Simulation summary

Calculations on LaMgSn2 (#121) with DFT (r2SCAN) yield a reflectance (λ = 450 nm) of 58 %, a reflectance (λ = 550 nm) of 58 %, a reflectance (λ = 633 nm) of 60 % and a reflectance (λ = 650 nm) of 60 %.

With DFT (r2SCAN), we obtain for CoNiIr2 (#12) a reflectance (λ = 450 nm) of 67 %, a reflectance (λ = 550 nm) of 68 %, a reflectance (λ = 633 nm) of 71 % and a reflectance (λ = 650 nm) of 72 %.

Calculations on Ca6ZnAl (I4/mmm) with DFT (r2SCAN) yield a reflectance (λ = 450 nm) of 42 %, a reflectance (λ = 550 nm) of 67 %, a reflectance (λ = 633 nm) of 75 % and a reflectance (λ = 650 nm) of 75 %.

Calculations on Ti2Co3 (I4/mmm) with DFT (r2SCAN) yield a reflectance (λ = 450 nm) of 53 %, a reflectance (λ = 550 nm) of 50 %, a reflectance (λ = 633 nm) of 50 % and a reflectance (λ = 650 nm) of 49 %.

Calculations on Ti4AuIn (#65) with DFT (r2SCAN) yield a reflectance (λ = 450 nm) of 52 %, a reflectance (λ = 550 nm) of 58 %, a reflectance (λ = 633 nm) of 58 % and a reflectance (λ = 650 nm) of 58 %.

Calculations on CaPd3P (P4/nmm) with DFT (r2SCAN) yield a reflectance (λ = 450 nm) of 51 %, a reflectance (λ = 550 nm) of 52 %, a reflectance (λ = 633 nm) of 49 % and a reflectance (λ = 650 nm) of 50 %.

With DFT (r2SCAN), we obtain for Cu10Al3 (#176) a reflectance (λ = 450 nm) of 46 %, a reflectance (λ = 550 nm) of 71 %, a reflectance (λ = 633 nm) of 85 % and a reflectance (λ = 650 nm) of 86 %.

With DFT (r2SCAN), we obtain for Mg2Ni5Si4 (Fmmm) a reflectance (λ = 450 nm) of 46 %, a reflectance (λ = 550 nm) of 52 %, a reflectance (λ = 633 nm) of 54 % and a reflectance (λ = 650 nm) of 55 %.

Calculations on TiIr (P4/mmm) with DFT (r2SCAN) yield a reflectance (λ = 450 nm) of 55 %, a reflectance (λ = 550 nm) of 55 %, a reflectance (λ = 633 nm) of 54 % and a reflectance (λ = 650 nm) of 54 %.

With DFT (r2SCAN), we obtain for Ba2Mg4InGe3 (#115) a reflectance (λ = 450 nm) of 50 %, a reflectance (λ = 550 nm) of 43 %, a reflectance (λ = 633 nm) of 38 % and a reflectance (λ = 650 nm) of 38 %.

Calculations on ordered SrAg2Sn0.5Ge1.5 (#115) with DFT (r2SCAN) yield a reflectance (λ = 450 nm) of 33 %, a reflectance (λ = 550 nm) of 45 %, a reflectance (λ = 633 nm) of 62 % and a reflectance (λ = 650 nm) of 65 %.

With DFT (r2SCAN), we obtain for Ca4Cd3In (#139) a reflectance (λ = 450 nm) of 59 %, a reflectance (λ = 550 nm) of 53 %, a reflectance (λ = 633 nm) of 46 % and a reflectance (λ = 650 nm) of 48 %.